{"compound": "Zn2MnTa2O8", "space_group": "C2/c", "method": "r2SCAN+U", "calculated least direct gap [eV]": 3.26, "calculated band gap with spin-orbit coupling [eV]": 3.21}
{"compound": "FrCu2ICl2", "space_group": "P21/m", "method": "r2SCAN+rVV10", "formation energy [eV per atom]": -1.06}